First-principles data

formula  symmetry  theory  remark  result
Al$_6$Pt$_4$RhCo  I4/mmm  PBEsol  -  unit cell volume 329.1 Å³; number of formula units Z 2
Be$_7$CuLi  I4$_1$md  r2SCAN  -  unit-cell volume 318.2 Å³; number of atoms in the cell 36; volume per atom 8.840 Å³
ZnCaO$_2$  Cmmm  r2SCAN  -  unit cell volume (Z = 4) 243.1 Å³
YZr2TaSnC3  P63mc  r2SCAN  -  unit-cell volume (Z = 2) 249.9 Å³
CdCuAgY$_3$Al$_3$  P-6  PET-MAD-S 1.6 (machine-learned potential)  -  conventional cell volume 190.3 Å³; number of formula units Z 1; volume per atom 21.14 Å³
InTe  P6$_3$/mmc  r²SCAN+rVV10  -  cell volume 288.6 Å³; number of formula units Z 4; volume per atom 36.08 Å³
Pt2Pd3Si4  P3m1  BEEF-vdW  -  cell volume V 149.3 Å³; number of formula units Z 1
TaNaTe$_2$  P6$_3$/mmc  r²SCAN+rVV10  -  unit-cell volume (Z = 2) 198.5 Å³
cubic CdSe  F-43m  PET-OMat-S+D3(BJ) (machine-learned potential)  -  volume of the unit cell 229.6 Å³; number of atoms in the cell 8
Al$_3$ScC$_3$  P6$_3$/mmc  HSE06  -  cell volume (Z = 2) 161.3 Å³; volume per atom 11.52 Å³
Al$_3$Pt$_2$Ir  Cmmm  PET-OMat-S (machine-learned potential)  -  volume of the unit cell 173.1 Å³; number of atoms in the cell 12
ZrSc$_4$N$_4$  R-3m  r²SCANh  -  volume of the unit cell (hexagonal axes) 351.3 Å³; number of atoms in the cell 27
2H-WSe2  P63/mmc  r²SCAN+rVV10  -  cell volume V (6 atoms) 124.0 Å³
Al$_5$MnZr  P4/mmm  r2SCAN  -  unit cell volume (Z = 1) 117.4 Å³
Ga$_4$Ag  Ccce  PET-OMat-S (machine-learned potential)  -  unit cell volume (Z = 4) 388.7 Å³
Cu1 Dy2 Ge4 O12  P-1  r²SCAN+U  -  unit-cell volume (19 atoms) 250.4 Å³; volume per atom 13.18 Å³
O$_2$NbF$_6$  Immm  r²SCAN+rVV10  -  unit cell volume 545.8 Å³; number of atoms in the cell 36
Al$_2$CoFe  Pmc2$_1$  SevenNet-0 (machine-learned potential)  -  volume of the conventional unit cell (Z = 2) 96.53 Å³
Cd$_2$Ni  P4/mmm  r2SCAN  -  cell volume V (3 atoms) 56.76 Å³
cuprite-type Ag$_2$O  -  revPBE+D3(BJ)  -  unit cell volume (6 atoms) 108.0 Å³
Ni$_4$Co$_4$Fe  I4/mmm  PET-OMat-S (machine-learned potential)  -  unit cell volume 195.9 Å³; number of atoms in the cell 18
ZnAg$_6$F$_{12}$  R-3  r2SCAN  -  volume of the unit cell (hexagonal axes) 809.4 Å³; number of formula units Z 3; volume per atom 14.20 Å³
AlTaZrC  P-3m1  PBEsol  -  unit cell volume (8 atoms) 123.9 Å³
B11 AgZr  -  MACE-MPA-0 (machine-learned potential)  doubtful: it relaxed to a cell whose proportions differ from the given one's by over 8%  unit cell volume 80.40 Å³; number of atoms in the cell 4
HfSSe  C2/m  PBE+D3(BJ)  -  unit cell volume (12 atoms) 276.3 Å³; volume per atom 23.03 Å³
V2NbTa2C5  I4/mmm  r2SCAN  -  cell volume 207.9 Å³; number of atoms in the cell 20
HfFe$_2$V  Fm-3m  TPSS  -  volume of the unit cell 214.1 Å³; number of atoms in the cell 16
AgPdF$_4$  P2$_1$/c  PBEsol  -  cell volume 172.2 Å³; number of formula units Z 2
Ni$_2$BaGe  P6$_3$/mmc  r2SCAN  -  cell volume V 164.3 Å³; number of formula units Z 2
Al$_2$Ag$_2$TaGe  I4/mmm  PET-OMat-S (machine-learned potential)  -  unit cell volume (24 atoms) 412.3 Å³
SiBr2Cl2  P21/c  rev-vdW-DF2  -  unit cell volume (Z = 4) 614.2 Å³
Al$_2$Te$_5$  C2/c  rev-vdW-DF2  -  cell volume V 3786 Å³; number of formula units Z 16; volume per atom 33.80 Å³